{"formula": "TaAsBr", "sg": "P-6m2", "xc": "LDA", "unit-cell volume [Å³]": 120.0, "number of formula units Z": 2, "volume per atom [Å³]": 20.01}
{"formula": "Ga2InBP4", "sg": "Pm", "xc": "PET-OMAD-S (machine-learned potential)", "unit-cell volume [Å³]": 151.2, "number of atoms in the cell": 8, "volume per atom [Å³]": 18.90}
{"formula": "Ca2Ag6P5", "sg": "I4/mmm", "xc": "r2SCAN", "unit cell volume (Z = 2) [Å³]": 493.7}
{"formula": "Sc3Si6N11", "sg": "P4bm", "xc": "PET-MAD-S 1.6 (machine-learned potential)", "volume of the unit cell (40 atoms) [Å³]": 453.4}
{"formula": "RbAlO2", "sg": "Pna21", "xc": "PBE", "conventional cell volume (Z = 4) [Å³]": 258.2}
{"formula": "Sc3SbTe6", "sg": "R3m", "xc": "LDA", "unit cell volume (hexagonal axes, Z = 3) [Å³]": 860.0}
{"formula": "AlGaS2F2", "sg": "Pm", "xc": "r²SCAN+rVV10", "conventional cell volume [Å³]": 113.9, "number of atoms in the cell": 6, "volume per atom [Å³]": 18.98}
{"formula": "SnZnS2", "sg": "R3m", "xc": "r²SCAN+rVV10", "cell volume V (hexagonal axes) [Å³]": 291.7, "number of formula units Z": 3}
{"formula": "Nd2As4O9", "sg": "P-1", "xc": "r2SCAN", "unit-cell volume [Å³]": 476.7, "number of formula units Z": 2}
{"formula": "Cd3S2Se", "sg": "Immm", "xc": "PBEsol", "unit cell volume [Å³]": 246.3, "number of atoms in the cell": 12}
{"formula": "B2NP", "sg": "P3m1", "xc": "GFN1-xTB (tight binding)", "unit cell volume [Å³]": 120.0, "number of formula units Z": 3, "volume per atom [Å³]": 10.00}
{"formula": "ZnBi2PbO6", "sg": "R3", "xc": "MACE-MPA-0 (machine-learned potential)", "unit cell volume (hexagonal axes, Z = 6) [Å³]": 891.7}
{"formula": "Ni4Zn3Al", "sg": "Im-3m", "xc": "PBE", "cell volume (16 atoms) [Å³]": 193.4, "volume per atom [Å³]": 12.09}
{"formula": "SrN4", "sg": "I4/mmm", "xc": "r2SCAN", "unit cell volume [Å³]": 155.8, "number of atoms in the cell": 10}
{"formula": "Mg3P2", "sg": "Pn-3m", "xc": "SevenNet-0 (machine-learned potential)", "unit cell volume [Å³]": 221.4, "number of formula units Z": 2, "volume per atom [Å³]": 22.14}
{"formula": "CdAgGaSe2S", "sg": "P1", "xc": "PET-OMat-S (machine-learned potential)", "unit cell volume (12 atoms) [Å³]": 311.3, "volume per atom [Å³]": 25.94}
{"formula": "NiPaIrO6", "sg": "P4_2nm", "xc": "r²SCAN+U", "unit cell volume [Å³]": 218.9, "number of atoms in the cell": 18}
{"formula": "zinc-blende GeC", "sg": "F-43m", "xc": "PBEsol", "cell volume V [Å³]": 96.00, "number of formula units Z": 4, "volume per atom [Å³]": 12.00}
{"formula": "SrIr2As2", "sg": "I4/mmm", "xc": "PBEsol", "unit-cell volume [Å³]": 196.2, "number of formula units Z": 2}
{"formula": "Ag3Au3TaNbS8", "sg": "C222", "xc": "PET-MAD-S 1.6 (machine-learned potential)", "cell volume [Å³]": 856.9, "number of atoms in the cell": 32}
{"formula": "AgHgBi2As2", "sg": "Pm", "xc": "AM05", "unit-cell volume (6 atoms) [Å³]": 146.1, "volume per atom [Å³]": 24.36}
{"formula": "Sr4AlGe3", "sg": "Pmm2", "xc": "r2SCAN", "volume of the unit cell [Å³]": 239.0, "number of formula units Z": 1}
{"formula": "Ta4NbC5", "sg": "R-3m", "xc": "PET-OMat-S (machine-learned potential)", "cell volume (hexagonal axes) [Å³]": 338.1, "number of atoms in the cell": 30, "volume per atom [Å³]": 11.27}
{"formula": "praseodymium chromite (PrCrO3)", "sg": "Pm-3m", "xc": "PBEsol", "cell volume V [Å³]": 54.73, "number of formula units Z": 1}